First-principles data

Within r2SCAN, GdSF in P4/nmm is found to have a rms displacement along one axis at 298 K (Gd) of 0.071 Å, a rms displacement along one axis at 298 K (S) of 0.076 Å and a rms displacement along one axis at 298 K (F) of 0.090 Å.
Within r2SCAN, B-type AlP3O9 in P21/c is found to have a rms displacement along one axis at 298 K (Al) of 0.071 Å, a rms displacement along one axis at 298 K (P) of 0.073 Å and a rms displacement along one axis at 298 K (O) of 0.099 Å.
Within r2SCAN, InPd2Ti2Sb in I-42d is found to have a rms displacement along one axis at 298 K (Ti) of 0.075 Å, a rms displacement along one axis at 298 K (Pd) of 0.076 Å, a rms displacement along one axis at 298 K (In) of 0.077 Å and a rms displacement along one axis at 298 K (Sb) of 0.075 Å.
Al12CoFe in Amm2 was studied in r2SCAN, where its rms displacement along one axis at 298 K (Fe) equals 0.066 Å, its rms displacement along one axis at 298 K (Co) equals 0.070 Å and its rms displacement along one axis at 298 K (Al) equals 0.099 Å.
CrMg6S8 in Fm-3m was studied in r2SCAN, where its rms displacement along one axis at 298 K (Mg) equals 0.103 Å, its rms displacement along one axis at 298 K (Cr) equals 0.141 Å and its rms displacement along one axis at 298 K (S) equals 0.091 Å.
Within r2SCAN, orthorhombic CuS in Cmcm is found to have a rms displacement along one axis at 298 K (Cu) of 0.141 Å and a rms displacement along one axis at 298 K (S) of 0.107 Å.
Within r2SCAN, Fe4ZrP2 in P42/mnm is found to have a rms displacement along one axis at 298 K (Zr) of 0.079 Å, a rms displacement along one axis at 298 K (Fe) of 0.085 Å and a rms displacement along one axis at 298 K (P) of 0.086 Å.
BaThBr6 in Pmma was studied in r²SCAN+rVV10, where its rms displacement along one axis at 298 K (Ba) equals 0.128 Å, its rms displacement along one axis at 298 K (Th) equals 0.105 Å and its rms displacement along one axis at 298 K (Br) equals 0.127 Å.
Li2C2O4 in P21/c was studied in r2SCAN, where its rms displacement along one axis at 298 K (Li) equals 0.146 Å, its rms displacement along one axis at 298 K (C) equals 0.099 Å and its rms displacement along one axis at 298 K (O) equals 0.123 Å.
Within r2SCAN, GaZn3B6PO12 in R3m is found to have a rms displacement along one axis at 298 K (Zn) of 0.073 Å, a rms displacement along one axis at 298 K (Ga) of 0.064 Å, a rms displacement along one axis at 298 K (B) of 0.061 Å, a rms displacement along one axis at 298 K (P) of 0.071 Å and a rms displacement along one axis at 298 K (O) of 0.066 Å.
Within r2SCAN, Cu7Ag in P4/mmm is found to have a rms displacement along one axis at 298 K (Cu) of 0.085 Å and a rms displacement along one axis at 298 K (Ag) of 0.079 Å.
Zr2SeS3 in C2/m was studied in r²SCAN+rVV10, where its rms displacement along one axis at 298 K (Zr) equals 0.106 Å, its rms displacement along one axis at 298 K (Se) equals 0.096 Å and its rms displacement along one axis at 298 K (S) equals 0.097 Å.
Within r2SCAN, CmCl3 in P63/m is found to have a rms displacement along one axis at 298 K (Cm) of 0.097 Å and a rms displacement along one axis at 298 K (Cl) of 0.108 Å.
Bi2MgSrBa in Cmc21 was studied in r²SCAN+rVV10, where its rms displacement along one axis at 298 K (Ba) equals 0.135 Å, its rms displacement along one axis at 298 K (Sr) equals 0.115 Å, its rms displacement along one axis at 298 K (Mg) equals 0.123 Å and its rms displacement along one axis at 298 K (Bi) equals 0.114 Å.
ZrV2Se4 in Cm was studied in r2SCAN, where its rms displacement along one axis at 298 K (Zr) equals 0.081 Å, its rms displacement along one axis at 298 K (V) equals 0.086 Å and its rms displacement along one axis at 298 K (Se) equals 0.082 Å.
CuMnHfSe4 in Imma was studied in r2SCAN, where its rms displacement along one axis at 298 K (Cu) equals 0.117 Å, its rms displacement along one axis at 298 K (Mn) equals 0.104 Å, its rms displacement along one axis at 298 K (Hf) equals 0.109 Å and its rms displacement along one axis at 298 K (Se) equals 0.101 Å.
Al2GaCo3 in P4/mmm was studied in r2SCAN, where its rms displacement along one axis at 298 K (Co) equals 0.060 Å, its rms displacement along one axis at 298 K (Ga) equals 0.061 Å and its rms displacement along one axis at 298 K (Al) equals 0.062 Å.
Within r2SCAN, Cr3AlMn2Se8 in R-3m is found to have a rms displacement along one axis at 298 K (Mn) of 0.097 Å, a rms displacement along one axis at 298 K (Al) of 0.096 Å, a rms displacement along one axis at 298 K (Cr) of 0.083 Å and a rms displacement along one axis at 298 K (Se) of 0.088 Å.
WIn2O6 in P42/mnm was studied in r2SCAN, where its rms displacement along one axis at 298 K (In) equals 0.068 Å, its rms displacement along one axis at 298 K (W) equals 0.058 Å and its rms displacement along one axis at 298 K (O) equals 0.080 Å.
ZnO in R3m was studied in r2SCAN, where its rms displacement along one axis at 298 K (Zn) equals 0.089 Å and its rms displacement along one axis at 298 K (O) equals 0.086 Å.
Within r²SCAN+U, CaV2P3O12 in C2 is found to have a rms displacement along one axis at 298 K (Ca) of 0.104 Å, a rms displacement along one axis at 298 K (V) of 0.068 Å, a rms displacement along one axis at 298 K (P) of 0.065 Å and a rms displacement along one axis at 298 K (O) of 0.102 Å.
Within r2SCAN, LaPdIn2 in Cmcm is found to have a rms displacement along one axis at 298 K (La) of 0.102 Å, a rms displacement along one axis at 298 K (Pd) of 0.104 Å and a rms displacement along one axis at 298 K (In) of 0.101 Å.
Within r2SCAN, Rh2Th in P63/mmc is found to have a rms displacement along one axis at 298 K (Th) of 0.090 Å and a rms displacement along one axis at 298 K (Rh) of 0.103 Å.
ZrHf2N in Cmmm was studied in r2SCAN, where its rms displacement along one axis at 298 K (Hf) equals 0.060 Å, its rms displacement along one axis at 298 K (Zr) equals 0.067 Å and its rms displacement along one axis at 298 K (N) equals 0.069 Å.